We ran PBEsol+DMFT on CoW8 [I4/mmm, tetragonal] and found that its Sommerfeld coefficient is 46.827 mJ/(mol K²). We ran PBEsol+DMFT on Pb2Ru2Sr [I4/mmm, tetragonal] (on the lattice of SrRu2Ge2) and found that its Sommerfeld coefficient is 6.500 mJ/(mol K²). We ran PBEsol+DMFT on ScFeCo2C [P4/mmm] and found that its Sommerfeld coefficient is 18.895 mJ/(mol K²). When AlCo2 [Cmmm, orthorhombic] is calculated with PBEsol+DMFT, the Sommerfeld coefficient is 37.86 mJ/(mol K²). When InNTi3 [Pm-3m, cubic] (+1% biaxial strain in the (001) plane) is calculated with PBEsol+DMFT, the Sommerfeld coefficient is 13.850 mJ/(mol K²). We ran PBEsol+DMFT on AlCuFeMo [P4mm, tetragonal] and found that its Sommerfeld coefficient is 7.188 mJ/(mol K²). When LaNi2GeSb [P4/nmm] is calculated with PBEsol+DMFT, the Sommerfeld coefficient is 6.260 mJ/(mol K²). We ran PBEsol+DMFT on CGaHfMo [P-3m1, trigonal] and found that its Sommerfeld coefficient is 3.588 mJ/(mol K²). When INiSr2 [P2_1/m, monoclinic] is calculated with PBEsol+DMFT, the Sommerfeld coefficient is 3.764 mJ/(mol K²). We ran PBEsol+DMFT on C3VZr2 [P4/mmm, tetragonal] (on the lattice of Ta2VC3) and found that its Sommerfeld coefficient is 6.108 mJ/(mol K²). When AgAuRhSc [Pmmm, orthorhombic] is calculated with PBEsol+DMFT, the Sommerfeld coefficient is 1.316 mJ/(mol K²). When Ge2PdPtZr [I-4m2, tetragonal] is calculated with PBEsol+DMFT, the Sommerfeld coefficient is 5.890 mJ/(mol K²). We ran PBEsol+DMFT on Ga2GeRh2 [C2/m, monoclinic] and found that its Sommerfeld coefficient is 6.220 mJ/(mol K²). We ran PBEsol+DMFT on C3Nb4Ti [P6_3/mmc, hexagonal] and found that its Sommerfeld coefficient is 17.736 mJ/(mol K²). We ran PBEsol+DMFT on Al3Ru2 [I4/mmm, tetragonal] and found that its Sommerfeld coefficient is 3.090 mJ/(mol K²). We ran PBEsol+DMFT on C4OTi5 [Immm, orthorhombic] and found that its Sommerfeld coefficient is 7.25 mJ/(mol K²). We ran PBEsol+DMFT on B2FeRe [Amm2, orthorhombic] (on the lattice of MnFeB2) and found that its Sommerfeld coefficient is 15.240 mJ/(mol K²). We ran PBEsol+DMFT on MoN2Ta [Cmc2_1, orthorhombic] and found that its Sommerfeld coefficient is 5.060 mJ/(mol K²). When As2CrMo [Pmc2_1, orthorhombic] (at 8 GPa) is calculated with PBEsol+DMFT, the Sommerfeld coefficient is 11.996 mJ/(mol K²). We ran PBEsol+DMFT on a (110) film of Ti5In4 (about 7 Å thick) and found that its Sommerfeld coefficient is 36.612 mJ/(mol K²). When a two-dimensional crystal of CoITe [Pmmn, orthorhombic] (2 layers) is calculated with PBEsol+DMFT, the Sommerfeld coefficient is 3.414 mJ/(mol K²). When AlCo8Ir2Ti [P-4m2, tetragonal] is calculated with PBEsol+DMFT, the Sommerfeld coefficient is 191.6 mJ/(mol K²). When N4Nb2TaZr [P3m1, trigonal] is calculated with PBEsol+DMFT, the Sommerfeld coefficient is 3.744 mJ/(mol K²). We ran PBEsol+DMFT on NiSe4Te [P-1, triclinic] (on the lattice of PtTeSe4) and found that its Sommerfeld coefficient is 9.534 mJ/(mol K²). When TiIr5 [F-43m] is calculated with PBEsol+DMFT, the Sommerfeld coefficient is 21.072 mJ/(mol K²). We ran PBEsol+DMFT on Hf3Mo4TiV6 [Cm, monoclinic] and found that its Sommerfeld coefficient is 58.23 mJ/(mol K²). When RuTa2 [I4/mmm, tetragonal] is calculated with PBEsol+DMFT, the Sommerfeld coefficient is 9.003 mJ/(mol K²). We ran PBEsol+DMFT on Al2NiRh [Fm-3m, cubic] and found that its Sommerfeld coefficient is 6.116 mJ/(mol K²). When Mg3Ti2Ru [P4/mmm] is calculated with PBEsol+DMFT, the Sommerfeld coefficient is 18.054 mJ/(mol K²). We ran PBEsol+DMFT on TaMoS3Te [P3m1] and found that its Sommerfeld coefficient is 15.150 mJ/(mol K²). When CLa2Ru [Immm, orthorhombic] is calculated with PBEsol+DMFT, the Sommerfeld coefficient is 8.896 mJ/(mol K²). We ran PBEsol+DMFT on PtTa2Ti3 [R-3m, rhombohedral] and found that its Sommerfeld coefficient is 8.892 mJ/(mol K²).